Simulation summary

B3PW91 run on HgAl2O4 (space group P-42m) finished: calculated E_gap = 3.34 eV